formula	space group	method	result
CdC$_{4}$N$_{2}$H$_{4}$Cl$_{2}$	#12	r²SCAN+SOC	unit cell volume (Z = 2) 342.9 Å³; volume per atom 13.19 Å³
VSi	#65	MACE-MPA-0 (machine-learned potential)	volume of the unit cell (4 atoms) 51.99 Å³
Ba2Au4ZnGaIn2	C222	r²SCAN+SOC	cell volume (Z = 2) 490.1 Å³; volume per atom 24.51 Å³
Fe$_{2}$Ti$_{2}$Zr$_{2}$As$_{3}$	#46	PBEsol	volume of the unit cell 541.4 Å³; number of atoms in the cell 36